When Sr2N (space group R-3m) is calculated with PET-OMAD-S (machine-learned potential), the lowest optical phonon at the zone centre (negative if imaginary) is 104.8 cm⁻¹, the mean linear thermal expansion coefficient at 300 K is 29.86 10⁻⁶/K, the mean Grüneisen parameter at 300 K is 0.563, the heat capacity at constant pressure at 300 K is 70.65 J/(mol K) and the entropy at 298.15 K is 102.30 J/(mol K). When Sc$_{3}$NiAl$_{3}$Si$_{2}$ (space group P$\bar{6}$2m) is calculated with PET-OMat, by thermodynamic integration, the melting point by a universal potential is 1543 K, the heat of fusion by a universal potential is 289.8 kJ/mol and the change of volume on melting by a universal potential is 8.9 %. We ran a learned potential, quasi-harmonic to first order, at constant pressure, on a structure that the potential relaxed and DFT didn't on ordered Mg$_{0.5}$Hg$_{0.5}$Te (space group I$\bar{4}$2d) and found that its heat capacity at constant pressure at 300 K by a learned potential is 48.0 J/(mol K). We ran PET-OMat, anharmonic (SCPH), on a structure that the potential relaxed and DFT didn't on KBa3SnBi (space group R3m) (temperature: 600) and found that its vibrational free energy at 600 K by SCPH in a learned potential is -288.8 meV per atom, its vibrational entropy at 600 K by SCPH in a learned potential is 428.4 J/(mol K), its temperature from which it is stable by SCPH in a learned potential is 0.0 K and its anharmonicity σ, without zero-point motion, at 600 K by SCPH in a learned potential is 0.39. When CoNiBeSi (space group F$\bar{4}$3m) is calculated with PBEsol, harmonic, the ratio of the lowest phonon gap's upper edge to its lower (1 if there is no gap) by PBEsol is 1.3, the zero-point energy by PBEsol is 53.7 meV per atom and the vibrational entropy at 298 K by PBEsol is 85.6 J/(mol K). We ran DFT-PBEsol on alpha-scandium (Sc) and found that its lowest optical phonon at the zone centre (negative if imaginary) is 134.8 cm⁻¹, its mean linear thermal expansion coefficient at 300 K is 8.859 10⁻⁶/K, its mean Grüneisen parameter at 300 K is 0.874, its heat capacity at constant pressure at 300 K is 25.10 J/(mol K) and its entropy at 298.15 K is 34.01 J/(mol K). When it is measured, the linear thermal expansion coefficient is 10.26 10⁻⁶/K (hcp (α), 298 K, average over directions), the Grüneisen parameter is 1.16 (hcp (α), 298 K), the heat capacity is 24.5 J/(mol K) (hcp, 298 K) and the standard entropy is 8.28 cal/(mol K) (α, 298 K). We ran a learned potential, harmonic, at constant volume, on a structure that the potential relaxed and DFT didn't on NBrO$_{2}$F$_{6}$ (space group C2/m) and found that its harmonic heat capacity at 298 K by a learned potential is 198 J/(mol K). When CsCl-type PdMg (space group Pm$\bar{3}$m) is calculated with DFT-PBEsol, the mean linear thermal expansion coefficient at 300 K is 14.86 10⁻⁶/K, the mean Grüneisen parameter at 300 K is 1.892, the heat capacity at constant pressure at 300 K is 47.94 J/(mol K) and the entropy at 298.15 K is 64.46 J/(mol K). We ran DFT-PBEsol on ordered HgTe$_{0.25}$S$_{0.75}$ (space group P$\bar{4}$3m) and found that its mean linear thermal expansion coefficient at 300 K is 3.148 10⁻⁶/K, its mean Grüneisen parameter at 300 K is 0.358, its heat capacity at constant pressure at 300 K is 47.68 J/(mol K) and its entropy at 298.15 K is 93.60 J/(mol K). When LiMg$_{2}$Ag (space group Fm$\bar{3}$m) (element: Ag) is calculated with PBEsol, harmonic, at constant volume, the harmonic heat capacity at 298 K by PBEsol is 91.6 J/(mol K). When LiSrAlAs2 (space group I-4m2) (element: Sr) is calculated with a learned potential, harmonic, on a structure that the potential relaxed and DFT didn't, the ratio of the lowest phonon gap's upper edge to its lower (1 if there is no gap) by a learned potential is 1.4, the zero-point energy by a learned potential is 39.4 meV per atom, the vibrational entropy at 298 K by a learned potential is 154.0 J/(mol K), the mean frequency of Sr's vibrations by a learned potential is 90 cm⁻¹ and the root-mean-square displacement of Sr along one axis at 298 K by a learned potential is 0.117 Å. When K2Sn2O3 (space group I213) is calculated with PBEsol, quasi-harmonic to first order, at constant pressure, with the electrons' part, if any, the heat capacity at constant pressure at 300 K by PBEsol is 163.1 J/(mol K). When Al$_{5}$Si$_{5}$C$_{6}$N$_{4}$ (space group P3m1) is calculated with PBEsol, quasi-harmonic to first order, at constant pressure, with the electrons' part, if any, the heat capacity at constant pressure at 300 K by PBEsol is 294 J/(mol K). When Pt$_{2}$CuAl (space group P4/mmm) is calculated with DFT-PBEsol, the lowest optical phonon at the zone centre (negative if imaginary) is 98.71 cm⁻¹, the mean linear thermal expansion coefficient at 300 K is 9.764 10⁻⁶/K, the mean Grüneisen parameter at 300 K is 2.267, the heat capacity at constant pressure at 300 K is 95.96 J/(mol K) and the entropy at 298.15 K is 135.32 J/(mol K). We ran PBEsol, harmonic on Zr$_{3}$Ir$_{3}$BeP$_{2}$ (space group P$\bar{6}$2m) and found that its ratio of the lowest phonon gap's upper edge to its lower (1 if there is no gap) by PBEsol is 1.45, its zero-point energy by PBEsol is 42.4 meV per atom, its vibrational entropy at 298 K by PBEsol is 252.9 J/(mol K) and its harmonic heat capacity at 298 K by PBEsol is 198.9 J/(mol K). When GaYN$_{2}$ (space group P$\bar{4}$m2) is calculated with DFT-PBEsol, the lowest optical phonon at the zone centre (negative if imaginary) is 161.3 cm⁻¹, the mean electronic relative permittivity is 7.190, the mean linear thermal expansion coefficient at 300 K is 4.049 10⁻⁶/K, the mean Grüneisen parameter at 300 K is 0.737, the heat capacity at constant pressure at 300 K is 78.80 J/(mol K) and the entropy at 298.15 K is 84.12 J/(mol K).